Computed values

Sr4Mg8In3Ga3Al2N16 (Cm)
functional: Meep, on r2SCAN with the gap of HSE06
193 nm extinction ratio as a wire-grid polarizer: 40.2 dB
wire grid polarizer transmission (193 nm): 29 %